Computed values

| Compound | Space group | Method | Result |
|---|---|---|---|
| N3 Ta1 Zr1 | Pnma | r2SCAN | E above hull 54 meV/atom; atomisation energy per atom 7.07 eV per atom; D_calc 9.72 g/cm3; SOC-corrected formation energy -1.465 eV per atom |
| Rb3CdMn2Cl9 | P-3m1 | r2SCAN+U+rVV10 | net magnetic moment μ 0.0 Bohr magnetons per atom |